Simulation summary

crystal & space group & method & result \\
\hline
LuGe & Pnma & r2SCAN & unit cell volume 167.4 Å³; number of formula units Z 4; volume per atom 20.93 Å³ \\
CsCl-type LaAg & - & PBEsol & cell volume (2 atoms) 52.86 Å³ \\